DFT results

- RbMgBO3 [P2_13, #198]: r²SCAN C11 93.0 GPa, C12 46.6 GPa, C44 30.4 GPa
- MnGa12 [Im-3, #204]: r²SCAN density of states N(E) averaged over approximately EF ± 0.4 eV 0.378 states/eV per atom, spin polarization near the Fermi level -10.31 %, largest atomic spin magnetic moment 3.452 Bohr magnetons
- Ta2Te [C2/m, #12]: HSE06 calculated Eg 0.00 eV
- Ca3Mg2Cu2As4 [P-3m1, #164], (0001) surface plane, terminated by Mg over As: r²SCAN outward relaxation of surface Mg atoms relative to the slab center -0.12 Å
- MgGa2GeN4 [I-42m, #121], nitrogen vacancy: DD-RSH-CAM (-1/0) defect level above the top of the valence band 3.77 eV, (-1/0) defect level below the bottom of the conduction band 0.17 eV
- TlGeAsO6 [P312, #149], (11-22) surface plane: r²SCAN+rVV10 (remark: about 0.8 eV more on a face of like energy) surface ionization energy (IE) calculated with a semilocal XC functional 7.58 eV, depth of the conduction band minimum below the vacuum level in semilocal DFT 6.19 eV
- Sr6Zn2N [P2_1/c, #14]: r²SCAN abs(CQ) for N 0.280 MHz, highest N NQR frequency 0.227 MHz
- W2IrAg [Pmmm, #47]: r²SCAN atomic volume 15.4 A^3/atom
- Au2ZrAl [Fm-3m, #225]: r²SCAN ħω_p (intraband, unscreened) 5.49 eV, lowest-energy plasmon 13.04 eV, −ε′/ε″ (633 nm) 0.07, percentage of solar radiation absorbed by an opaque slab 43 %, visible light transmission (VLT) through a 10 nm film 23 %, average imaginary part of the interband relative permittivity (800–2500 nm) 18
- C12H17NO5S [P-1]: r²SCAN+rVV10 hull distance 191 meV per atom, cohesive energy per atom 4.63 eV per atom, density 1.52 g cm⁻³
- AgSiF6 [P-1], at 600 K: r²SCAN frequency at 50% cumulative lattice thermal conductivity for 100 nm grains 58 1/cm, frequency at 90% cumulative lattice thermal conductivity for 100 nm grains 487 1/cm
- HfTi3Pd12 [P4/mmm, #123]: r²SCAN imaginary part of the dielectric constant due to interband transitions at 3 eV 32, imaginary part of the dielectric constant due to interband transitions at 5 eV 6.8
- MgIn2Te2Se2 [C2, #5]: r²SCAN + SOC intrinsic S at T = 900 K (DOS scattering model) -782 μV/K
- Sn4H6Cl10Ge4 [P-1, #2]: r²SCAN+D3(BJ) formation energy per atom -0.50 eV per atom
- Cs4I3Br [Cmmm, #65]: r²SCAN+rVV10 formation energy per atom -1.82 eV per atom
- MnTiO3 [P-1, #2]: r²SCAN+U energy separation to the next valence band of the same spin 0.06 eV
- NaGeNbO5 [P2_1/c, #14]: r²SCAN mean on-site interatomic force constant (IFC) for Na 43 N/m, mean on-site interatomic force constant (IFC) for Ge 575 N/m, mean on-site interatomic force constant (IFC) for Nb 523 N/m, mean on-site interatomic force constant (IFC) for O 253 N/m
- CoRhAsO6 [P-31c, #163]: r²SCAN+U mean on-site interatomic force constant (IFC) for Co 131 N/m, mean on-site interatomic force constant (IFC) for Rh 629 N/m, mean on-site interatomic force constant (IFC) for As 416 N/m, mean on-site interatomic force constant (IFC) for O 243 N/m
- Lu2Sn2O7 [C2/m, #12]: PBEsol isotropic aggregate VS 2.318 km/s, ΘD (elastic) 312.0 K
- Li4NpO5 [I4/m, #87]: HSE06 calculated smallest direct band-gap energy Eg,dir 4.14 eV, calculated Eg (with SOC) 3.68 eV
- tetragonal TiAl(101)/cubic SiC2N4(111) interface: r²SCAN+rVV10 with HSE06 band edges (remark: this method failed a lab check: a barrier's change between two metals on one substrate) n-type SBH 2.45 eV, p-type SBH 3.11 eV
- Tl2NiMn2O6 [R-3, #148]: r²SCAN+U+rVV10 shifted to the HSE06 gap calculated onset–gap separation (E_onset − E_gap) 0.90 eV, photon energy at which the direct absorption coefficient reaches 10 μm⁻¹ 3.00 eV, α_dir(589 nm) 0.00 per μm, ideal solar cell efficiency for a 0.5 μm thick absorber with direct absorption only 8.1 %
- LuSi/Si(111) contact, with Ti segregated at the interface: r²SCAN interfacial energy 0.58 J/m^2
- Na6CdO4 [P4_2/nmc, #137]: r²SCAN calculated smallest direct band-gap energy Eg,dir 1.93 eV